Simulation summary

1. AlLi$_3$Cs$_2$O$_4$ [No. 72]: DFT-r2SCAN ΔE$_{hull}$ 0.0 meV atom⁻¹, cohesive energy per atom 4.30 eV/atom, density ρ 4.30 g/cc
2. ZnAlF$_5$·2H$_2$O [No. 74]: DFT-r2SCAN ΔE$_{hull}$ 0.0 meV atom⁻¹, cohesive energy per atom 4.17 eV/atom, density ρ 3.08 g/cc
3. LuTiO3Cl [C2/m]: DFT-r2SCAN ΔE$_{hull}$ 0.0 meV atom⁻¹, cohesive energy per atom 6.51 eV/atom, density ρ 5.88 g/cc
4. ThLi$_2$Rb$_2$Te$_4$ [No. 12]: r2SCAN+rVV10 ΔE$_{hull}$ 0.0 meV atom⁻¹, cohesive energy per atom 3.75 eV/atom, density ρ 5.00 g/cc, spin-orbit-corrected formation energy per atom -1.382 eV/atom